* W3FeB4 [Pmm2]: r²SCAN unit cell volume 79.28 Å³, number of atoms in the cell 8
* Ga$_2$Te$_3$ (gallium(III) telluride) [Cc]: PET-MAD-S 1.6 (machine-learned potential) unit cell volume 640.7 Å³, number of formula units Z 4